Simulation summary

* OZn (space group P3m1, #156): DFT-r2SCAN longitudinal e_max 1.17 C m⁻², max. longitudinal piezo coefficient d 10.0 pC/N, largest shear piezoelectric strain coefficient 14.6 pC/N, hydrostatic d coefficient magnitude 0.0 pC/N, maximum longitudinal g coefficient 98.1 mV m/N, largest squared thickness coupling factor 6.7 %